Q: What does r²SCAN give for CoRu2Ir9 in P4/mmm?
A: The shear modulus μ is 227 GPa, the E-modulus is 561 GPa, the Poisson's coefficient ν is 0.23, the D_calc is 19.9 g/cm3, the bulk modulus is 350 GPa and the A_U is 0.22.

Q: What does r²SCAN give for Mn13Si2 in P-1?
A: The elongation ratio of the Wulff shape is 1.04, the particle flatness (Wulff model) is 1.1, the largest {hkl} Wulff area fraction is 23 %, the weighted surface energy γ̄ (Wulff shape) is 1.631 J/m2, the 5 nm particle formation energy is 0.100 eV per atom and the equilibrium morphology sphericity is 0.94.